Simulation summary

Within PET-MAD, by classical dynamics, sodium lutetium fluoride (P4/mmm) (element: F, temperature: 800, vacancies: 0) (remark: an upper limit) is found to have a log₁₀ of the fluorine tracer diffusion coefficient D* (or its upper limit) in the pristine crystal at 800 K, from MD with a universal interatomic potential of -7.68 cm²/s and a base-10 logarithm of the fluorine ionic conductivity (or its upper limit) in the pristine crystal at 800 K from molecular dynamics with a universal interatomic potential of -2.35 S/cm.